DFT results

Compound & Space group & Theory & Result \\
\hline
Zn3TlFeO6 & #160 & GGA-PBEsol & unit-cell volume (hexagonal axes, Z = 3) 394.5 Å³ \\
Mg2AlO4 & #139 & GGA-PBEsol & unit-cell volume 138.7 Å³; number of atoms in the cell 14 \\
Sr2LaNi9 & #166 & r²SCAN & unit-cell volume (hexagonal axes) 550.1 Å³; number of atoms in the cell 36 \\
BaAg2Ge2 & I4/mmm & r²SCAN & unit-cell volume 229.9 Å³; number of atoms in the cell 10 \\
Cu9Si & #65 & r²SCAN & unit-cell volume 230.2 Å³; number of formula units Z 2; volume per atom 11.51 Å³ \\
Pt3Pd & Pm-3m & HSE & unit-cell volume 59.97 Å³; number of atoms in the cell 4; volume per atom 14.99 Å³ \\
Mg3Cd3SeTe5 & #156 & PET-MAD-S 1.6 (machine-learned potential) & unit-cell volume (12 atoms) 400.4 Å³ \\
NdZn2 & #74 & r²SCAN & unit-cell volume 253.1 Å³; number of formula units Z 4 \\
Zr2Mn4P3 & #189 & r²SCAN & unit-cell volume 501.1 Å³; number of formula units Z 4 \\
Mo4CuPt3 & #38 & HSE & unit-cell volume (16 atoms) 234.1 Å³ \\
Pb2CdSnSe4 & #156 & GGA-PBEsol & unit-cell volume 274.4 Å³; number of formula units Z 1; volume per atom 34.30 Å³ \\
Cr2RuN & #160 & r²SCAN & unit-cell volume (hexagonal axes) 131.0 Å³; number of formula units Z 3; volume per atom 10.92 Å³ \\
HfTa3CN3 & #221 & r²SCAN & unit-cell volume (Z = 1) 87.78 Å³ \\
ZnFeGe2O6 & #15 & HSE & unit-cell volume (Z = 4) 462.4 Å³ \\
LaPdAl4 & Cmcm & r²SCAN & unit-cell volume 468.0 Å³; number of formula units Z 4 \\
PuNi5 & P6/mmm & GGA-PBEsol & unit-cell volume 77.59 Å³; number of atoms in the cell 6 \\